According to r²SCAN+U, Ni7O8 (space group Fm-3m) (species: H2O) has an energy released on H$_2$O uptake of 0.68 eV per molecule and a relative mass taken up as H$_2$O in the first step of 23.4 %. At the optB86b-vdW level, monoclinic Si$_4$HBr (space group P2/m) (species: H2O O2) shows an energy released on H$_2$O uptake of 1.93 eV per molecule, a relative mass taken up as H$_2$O in the first step of 69.9 %, an energy released on O$_2$ uptake of 8.65 eV per molecule and a relative mass taken up as O$_2$ in the first step of 62.1 %.